RaSiP₂ [C2/c, no. 15] / r²SCANh / unit cell volume (16 atoms) 428.6 Å³
K₂CuAsCl₆ [C2, no. 5] / r²SCAN+rVV10 / conventional cell volume (Z = 2) 495.0 Å³
OsNbO₄ [P2₁/c, no. 14] / r2SCAN meta-GGA / volume of the conventional unit cell (24 atoms) 262.6 Å³ / volume per atom 10.94 Å³
copper aluminum ditelluride [Pmm2, no. 25] / HSE06 hybrid DFT / unit cell volume 110.4 Å³ / number of formula units Z 1
Ge₃SbGaTe₆ [R3m, no. 160] / r²SCAN+rVV10 / cell volume V (hexagonal axes) 930.4 Å³ / number of formula units Z 3
Si₆Ge₃CSn₂ [Cm, no. 8] / PET-OMat-S (machine-learned potential) / unit cell volume 514.4 Å³ / number of formula units Z 2
LiMgPtSn [F-43m] / DFT (PBE) / unit cell volume 277.1 Å³ / number of formula units Z 4
Ga2AlAs3 [P-4m2] / DFT (PBEsol) / unit cell volume (Z = 2) 276.1 Å³
SrMg₂Pd [Cmcm, no. 63] / r2SCAN meta-GGA / unit cell volume (Z = 4) 405.7 Å³
L12 YPt₃ [Pm3̄m, no. 221] / DFT-LDA / cell volume (Z = 1) 65.40 Å³
Hf4NiZn3 [P4/mmm] / r2SCAN meta-GGA / conventional cell volume 137.7 Å³ / number of formula units Z 1
HfSi4C3Ge2 [Cm] / r²SCAN+rVV10 / unit cell volume 292.0 Å³ / number of atoms in the cell 20